Computed values

r²SCAN gives Pt6ZnGa (P4/mmm) an imaginary part of the interband dielectric function at 0.5 eV of 39, an imaginary part of the interband dielectric function at 0.75 eV of 31, an imaginary part of the interband dielectric function at 1 eV of 31, an imaginary part of the interband dielectric function at 1.25 eV of 27, an imaginary part of the interband dielectric function at 1.5 eV of 24 and an imaginary part of the interband dielectric function at 2 eV of 32.
r2SCAN+rVV10 gives CaAuSb (R3m) a resistivity × MFP, worst axis of 96.8 ×10⁻¹⁶ Ω m².
r²SCAN predicts that MgZrO3 (R-3) has a magnetic moment per atom of 0.00 μB per atom.
r²SCAN gives Nb6CrRu (I4/mmm) a B_0 of 203 GPa.
r²SCAN gives BaScBSe4 (P21/m) a Bader volume averaged over Ba sites of 27.3 Å3, a Bader volume averaged over Sc sites of 11.5 Å3, a Bader volume averaged over B sites of 6.4 Å3 and a Bader volume averaged over Se sites of 31.2 Å3.
r²SCAN gives Be3P2 (P4_2/nmc) (absolute temperature 600 K) a median free path ℓ of the phonons that carry heat of 20 nm, a thermal-conductivity-weighted median phonon group velocity of 4.7 km s⁻¹ and a median phonon scattering time for heat-carrying modes of 3.8 ps.
r²SCAN gives Nb2ZnAl3 (P6_3/mmc) a cell volume per atom of 15.4 A^3/atom.
GGA-PBEsol gives a neutral missing tin atom (V(Sn)) in Tl2MnSnTe4 (I-42m) (relative to the pure elements, supercell of 32 atoms) (remark: not the ground state) an E_f of 2.00 eV.
time-dependent r2SCAN gives Ti4CN3 (R-3m) an energy of the dominant peak in the electron energy-loss spectrum from time-dependent DFT of 25.0 eV.
r2SCAN+rVV10 gives P3_121 GaPO4(10-12) with a P4/mmm TiAl(101) overlayer, fit 2 a minimum interfacial distance of 1.97 Å and an interface dipole barrier of -1.65 eV.
r2SCAN+U gives MoP2O7 (P2_1/c) a second-order elastic constant C44 of 86.5 GPa, a second-order elastic constant C55 of 28.4 GPa, a second-order elastic constant C66 of 56.4 GPa, a second-order elastic constant C15 of 0.9 GPa, a second-order elastic constant C25 of -17.2 GPa and a second-order elastic constant C35 of 17.3 GPa.
r2SCAN+U predicts that perovskite KCoF3 (Pm-3m) has a formation energy per atom of -2.69 eV per atom.
PBEsol+DMFT predicts that CrAsS2 (C2/m) (on the lattice of CrSbS2) has a max. long-lived d moment (PM state) of 3.098 Bohr magnetons and a largest instantaneous d-shell magnetic moment of 3.323 Bohr magnetons.
r²SCAN gives the (110) surface of Pb4SSe2Te (P4/mmm) (9.2 Å film) an E_vac − E_VBM of 4.39 eV.
r²SCAN predicts that GdSF (P4/nmm) has a distance to the convex hull of 0.0 meV per atom, a cohesive energy of 5.93 eV per atom and a theoretical density of 6.86 g/cm^3. In experiments on it, the density is 6.85 g/cm³ (tetragonal PbFCl type, X-ray density).
r2SCAN+rVV10 gives Ba3Al3P5 (R-3c) an E(VB) − E(VB−1) of 0.00 eV.